* CsIO₃ [Pmn2₁, No. 31]: r2SCAN+rVV10 average effective mass of the heavier carrier 0.93 mₑ, average effective mass m* of the heavier charge carrier relative to that of the lighter one 1.48
* Na2Pb2O3 [C2/c]: DFT-r2SCAN average effective mass of the heavier carrier 3.59 mₑ
* LiBaSb [P6₃/mmc, No. 194]: r2SCAN+rVV10 average effective mass of the heavier carrier 0.43 mₑ
* Li₄AgCl₅ [R3̄m, No. 166]: r2SCAN+rVV10 average effective mass of the heavier carrier 5.71 mₑ, average effective mass m* of the heavier charge carrier relative to that of the lighter one 6.54
* InTeCl [Pnnm]: r2SCAN+rVV10 average effective mass of the heavier carrier 1.03 mₑ
* Ge4Se3S [Pm]: r2SCAN+rVV10 average effective mass of the heavier carrier 1.06 mₑ
* Cu3Al3Ge8Se14 [C2]: DFT-r2SCAN average effective mass of the heavier carrier 1.20 mₑ
* NaCaIBr₂ [P1̄, No. 2]: r2SCAN+rVV10 average effective mass of the heavier carrier 2.05 mₑ, average effective mass m* of the heavier charge carrier relative to that of the lighter one 5.33